First-principles data

r2SCAN meta-GGA gives tetragonal ZrSn2 [I4/mcm] (on the lattice of NbSn2) a DOS within ~0.2 eV of E_F of 0.696 states/eV per atom.
r2SCAN meta-GGA gives Sr2Mg4InSn3 [P-4m2] a R at λ = 450 nm of 56 %, a R at λ = 550 nm of 50 %, a R at λ = 633 nm of 41 % and a R at λ = 650 nm of 41 %.